Reported measurements

| composition | bulk modulus [GPa], experimental |
|---|---|
| BC4N (hexagonal) | 18 |
| NaCl (300 K) | 24 |